First-principles data

| Crystal | Symmetry | System | Theory | Remark | Result | measured |
|---|---|---|---|---|---|---|
| Er2O2(CN2) | P-3m1 | at 600 K | DFT-r2SCAN | - | frequency ω at which the normalized cumulative κL reaches 50% 78 cm-1; frequency ω at which the normalized cumulative κL reaches 90% 176 cm-1 | - |
| RbFeMo2O8 | P-3m1 | - | PBE+U | - | volume per atom 18.7 Å³ per atom | - |
| O4VY | No. 141 | Ta_V, 16.7% Ta-doped | vdW-DF2 | - | computed widest DOS gap near the Fermi level EF 2.786 eV; computed ε(lowest unoccupied) − ε(highest occupied) 2.786 eV | undoped O4VY (I41/amd): band gap 3.7 eV (phosphor host, Eu activated) |
| La6Ru2Ag | C2/m | - | DFT-r2SCAN | - | spectral reflectance R(λ) at 450 nm 55 %; spectral reflectance R(λ) at 550 nm 56 %; spectral reflectance R(λ) at 633 nm 55 %; spectral reflectance R(λ) at 650 nm 55 % | - |
| PdPt2 | No. 139 | - | r2SCAN+D3(BJ)-ATM | - | volume per atom 15.0 Å³ per atom | - |
| Mg3HfO5 | P-1 | - | DFT-r2SCAN | - | magnetic moment per atom 0.00 μB/atom | - |
| alpha-SnS | Pnma | +1.2% biaxial strain in the (010) plane | vdW-DF-cx | doubtful: it relaxed to a cell whose proportions differ from the given one's by over 8% | E(ε) − E(0) 1.245 meV/atom; average of the two in-plane principal stresses (tension taken as positive) 0.706 GPa | - |
| In3MgRh | No. 63 | - | DFT-r2SCAN | - | Rh 4d orbital occupancy per atom 8.6; Rh 4d-band center vs. EF (occupied states) -2.30 eV; In 5s orbital occupancy per atom 1.2; In 5s-band center vs. EF (occupied states) -5.40 eV; In 5p orbital occupancy per atom 2.1; In 5p-band center vs. EF (occupied states) -3.38 eV | - |